Mo10Ge3Si3 in Fmm2 | PET-OMat-S (machine-learned potential) | conventional cell volume 950.9 Å³ | number of formula units Z 4
TiIrGe in Pnma | r²SCAN | unit cell volume 182.9 Å³ | number of atoms in the cell 12 | volume per atom 15.24 Å³
CsRbInGaO4 in I-4 | LDA | conventional cell volume (16 atoms) 286.0 Å³
Pt6BeHg2 in P-3m1 | r²SCAN | volume of the unit cell (9 atoms) 144.6 Å³
GaInPSb in R3m | MACE-MPA-0 (machine-learned potential) | cell volume V (hexagonal axes) 336.0 Å³ | number of formula units Z 3
CrB-type YGe | HSE06 | unit cell volume (8 atoms) 181.1 Å³
HfSnS4 in I41/a | PBE | unit cell volume (24 atoms) 508.6 Å³ | volume per atom 21.19 Å³
HfCoSi2 in Cmcm | r2SCAN+rVV10 | unit cell volume 225.9 Å³ | number of atoms in the cell 16